Simulation summary

weberite O$_{7}$Pb$_{2}$Sb$_{2}$ in Ima2, no. 46
functional: DFT (r2SCAN)
net magnetic moment: 0.00 μB/formula unit

La3Ni3Si in C2/m
functional: DFT (r2SCAN)
net magnetic moment: 0.00 μB/formula unit

zircon-type CrO$_{4}$Sm
functional: HSE12s
net magnetic moment: 6.0 μB/formula unit

Y12Fe2Ni2CuPb in Immm
functional: DFT (r2SCAN)
net magnetic moment: 0.00 μB/formula unit

SnTaTi$_{2}$ in Cmcm, no. 63
functional: DFT (r2SCAN)
net magnetic moment: 0.00 μB/formula unit

CuMg$_{14}$MnO$_{16}$ in P4/mmm, no. 123
functional: DFT (r2SCAN)
net magnetic moment: 5.16 μB/formula unit

O$_{7}$PbV$_{2}$ in P2$_{1}$/c, no. 14
functional: r²SCAN+U
net magnetic moment: 0.00 μB/formula unit

NiCu3Zn2 in P4/mmm
functional: revTPSS
net magnetic moment: 0.00 μB/formula unit

Ba$_{2}$MnO$_{6}$Rh in C2/m, no. 12
functional: r²SCAN+U
net magnetic moment: 0.00 μB/formula unit

CdF$_{35}$K$_{17}$Mg$_{9}$O in I4mm, no. 107
functional: r²SCAN+rVV10
net magnetic moment: 0.00 μB/formula unit

ThTe3 in Cmcm
functional: rev-vdW-DF2
net magnetic moment: 0.00 μB/formula unit

CuCo3Cr4O12 in R3
functional: PBE+U
remark: another spin order may be lower
net magnetic moment: 16.0 μB/formula unit

CdCsSe$_{3}$Sm in Cmcm, no. 63
functional: r²SCAN+rVV10
remark: 4f moments left out
net magnetic moment: 0.00 μB/formula unit

Sc$_{4}$Se$_{3}$Te in Pmmm, no. 47
functional: DFT (r2SCAN)
net magnetic moment: 0.00 μB/formula unit

Sc4TiNbIn6 in I4/mmm
functional: optB86b-vdW
remark: doubtful
net magnetic moment: 0.00 μB/formula unit

Cu3CoS4 in P-43m
functional: DFT (r2SCAN)
net magnetic moment: 0.00 μB/formula unit

Ca$_{5}$O$_{24}$Tc$_{6}$ in C2, no. 5
functional: DFT (r2SCAN)
remark: the magnetic order is undecided
net magnetic moment: 2.00 μB/formula unit

γ-MoC in P-6m2
functional: DFT (r2SCAN)
net magnetic moment: 0.00 μB/formula unit

CaNbO$_{3}$ in Pnma, no. 62
functional: DFT (r2SCAN)
net magnetic moment: 0.00 μB/formula unit

Co$_{2}$In$_{3}$Ta$_{3}$ in P$\bar{6}$2m, no. 189
functional: hybrid DFT (HSE06)
remark: another spin order may be lower
net magnetic moment: 2.47 μB/formula unit

Cu3O4 in Fd-3m
functional: AM05
net magnetic moment: 0.00 μB/formula unit

AuBaIn$_{3}$ in I4mm, no. 107
functional: DFT (r2SCAN)
net magnetic moment: 0.00 μB/formula unit

V3NiRu4 in I4/mmm
functional: DFT (r2SCAN)
net magnetic moment: 0.58 μB/formula unit

MoO$_{2}$Sn in C2/m, no. 12
functional: r²SCAN+rVV10
net magnetic moment: 0.00 μB/formula unit